[r2SCAN+rVV10] Y6InAs2Se3 in C2/m: mean Y Bader volume = 16.2 Å^3, mean In Bader volume = 38.0 Å^3, mean As Bader volume = 33.4 Å^3, mean Se Bader volume = 32.7 Å^3
[r²SCAN] AlZn₂Fe in I4/mmm: log-log slope of magnetic moment versus volume = 1.32, B = 119 GPa
[r2SCAN+rVV10] NbS₂ in R3̄m: volume-normalized absorption cross section of a small nanosphere in water (400–700 nm) = 22 μm²/μm³, volume-normalized absorption cross section of a small nanosphere in water (700–1350 nm) = 7.5 μm²/μm³
[r²SCAN] BaCoSi2 in Pmmn: shear elastic modulus = 33.1 GPa, Young modulus = 86.8 GPa, Poisson ratio (ν) = 0.31, volumetric mass density = 5.18 g/cc, B = 74.7 GPa, universal anisotropy factor AU = 7.7
[r²SCAN] Ag₃In₂P₃O₁₂ in C2/c: ΔEf = -1.84 eV atom⁻¹
[r²SCAN] La3FeGa5 in P-62m: cell volume per atom = 22.5 Å³ per atom
[r²SCAN] SnPtRuMg in Pmmm: elastic tensor component C11 = 205 GPa, elastic tensor component C12 = 151 GPa, elastic tensor component C13 = 132 GPa, elastic tensor component C22 = 283 GPa, elastic tensor component C23 = 94.2 GPa, elastic tensor component C33 = 259 GPa
[r²SCAN] Sn₂CaS₃ in I4/mmm: electron effective mass = 0.23 m_e
[r²SCAN] Sr3Al2MoO9 in P-3m1: shear elastic modulus = 108 GPa, Young modulus = 269 GPa, Poisson ratio (ν) = 0.24, volumetric mass density = 5.44 g/cc, B = 175 GPa, universal anisotropy factor AU = 0.51
[r²SCAN] PdTi₆Sb₂ in P6̄2m: mean Ti Bader volume = 12.9 Å^3, mean Pd Bader volume = 25.9 Å^3, mean Sb Bader volume = 29.4 Å^3
[r²SCAN] langasite-type TaGa₃Ba₃Si₂O₁₄ (remark: signs depend on the cell's orientation): second-order nonlinear coefficient d11 = -1.09 pm/V
[r²SCAN] HfMnRu2 in P4/mmm: Hf–Ru nearest-neighbor distance = 2.71 Å, Mn–Ru nearest-neighbor distance = 2.71 Å
[r2SCAN+rVV10] rocksalt SrO: ΔEf = -3.04 eV atom⁻¹; vs measured: formation enthalpy -592 kJ/mol (298 K)
[r²SCAN] InCu₂BSe₄ in I4̄: single-axis rms displacement u_rms (Cu, 298 K) = 0.126 Å, single-axis rms displacement u_rms (In, 298 K) = 0.101 Å, single-axis rms displacement u_rms (B, 298 K) = 0.092 Å, single-axis rms displacement u_rms (Se, 298 K) = 0.091 Å
[r2SCAN+rVV10] cubic BaSnO₃(100) with a cubic Laves phase MgCu₂(111) overlayer, fit 2: shortest interatomic distance across the interface = 1.96 Å, potential step due to the interface dipole = -0.666 eV
[a hydrogen-like model (on r2SCAN's band mass)] wurtzite ZnO in P63mc, interstitial Ag (remark: a hydrogen-like estimate): position of the defect's donor level below E_CBM = 0.03 eV, deepest defect level measured from the nearest band edge = 0.03 eV
[r2SCAN+rVV10] C₁₀H₉N in P2₁/c: energy separation between the two highest valence bands = 0.00 eV
[r²SCAN] AgNa₄ in I4₁/a: Ag 4d partial density of states at the Fermi level per eV per Ag atom = 0.011
[r²SCAN] ReB2-type WB₂: shear elastic modulus = 274.9 GPa, Young modulus = 643 GPa
[GGA-PBEsol] ordered HgSe₀.₂Te₀.₈ in I4̄: lowest optical-branch frequency at the BZ center (negative for an imaginary mode) = 23.84 1/cm, direction-averaged lattice contribution to the thermal conductivity at 300 K = 1.439 W m-1 K-1, κ_lat ⊥ c at 300 K = 1.456 W m-1 K-1, average lattice thermal conductivity of the isotopically pure crystal at 300 K = 1.441 W m-1 K-1; vs measured: HgSe0.2Te0.8 (alloy, zincblende, F-43m): thermal conductivity 0.66 W/(m K) (polycrystal, 293 K, lattice part)
[r2SCAN+U] NpRhYO₆ in P3̄1c: net magnetic moment μ = 0.00 Bohr magnetons per atom
[HSE] Cu₁₂Si₃S₈ in Fm3̄m: theoretical band gap Eg = 1.85 eV
[r²SCAN] beta-AlLi: interband contribution to ε2 at 0.5 eV = 7.7, interband contribution to ε2 at 0.75 eV = 2.8, interband contribution to ε2 at 1 eV = 5.0, interband contribution to ε2 at 1.25 eV = 7.5, interband contribution to ε2 at 1.5 eV = 35, interband contribution to ε2 at 2 eV = 45
[MACE-MPA-0 (machine-learned potential)] AuV in P4/nmm: lowest optical-branch frequency at the BZ center (negative for an imaginary mode) = 80.49 1/cm
[r2SCAN+U] Li4MnSiO6 in C2: cell volume per atom = 7.9 Å³ per atom
[r2SCAN+rVV10 and r2SCAN] ZnBa₂Se₃ in Pnma: dimensionless Fröhlich coupling strength for electrons = 1.71, e⁻ polaron binding energy = 39 meV, polaron mass for electrons = 0.66 m_e, valence-band Fröhlich constant = 2.22, h⁺ polaron binding energy = 52 meV
[r2SCAN+rVV10] rhombohedral RbHoSe₂(112̄0) with a cubic SrF₂(111) overlayer, fit 2: W_sep = 0.517 J m⁻², shortest interatomic distance across the interface = 2.16 Å, potential step due to the interface dipole = -0.196 eV
[r2SCAN with HSE06 band edges] monoclinic Dy2O3 in C2/m, interstitial Dy (remark: further charges may be stable): zero-phonon line for hole capture in charge state +2 = 4.56 eV, Franck–Condon relaxation energy on hole trapping by the +2 charge state = 0.59 eV, average phonon energy for hole capture in charge state +2 = 59 meV, lower bound to the Huang-Rhys S factor for hole capture at a centre in charge state +2 = 10.0, classical NMP hole-capture barrier (initial charge state +2) = 6.70 eV, emission peak energy for radiative hole capture in charge state +2 = 3.97 eV
[SevenNet-0 (machine-learned potential)] SrAg2Ga in R-3m, -1.6% uniaxial strain along [1-100] (remark: without LO-TO splitting): maximum zone-center phonon frequency (no LO-TO splitting) = 144 1/cm
[r²SCAN] U₂SbN₂ (101) in I4/mmm, terminated by a half-occupied layer of Sb, with N beneath: surface energy γ = 1.25 J m⁻²
[HSE06 with spin–orbit coupling] ZnTe/Zn0.5Cd0.5Se on InP(001): electron barrier from ZnTe into Zn₀.₅Cd₀.₅Se = -1.27 eV, hole barrier from ZnTe into Zn₀.₅Cd₀.₅Se = 1.00 eV, theoretical band gap Eg of ZnTe = 2.02 eV, theoretical band gap Eg of Zn₀.₅Cd₀.₅Se = 1.75 eV
[r²SCAN] TlDy₂N in P6₃/mmc: bulk elastic modulus = 93 GPa